With DD-RSH-CAM, we obtain for K2NiP2 (space group Cmcm) a calculated lowest direct band-to-band transition energy minus band gap in DD-RSH-CAM of 0.15 eV.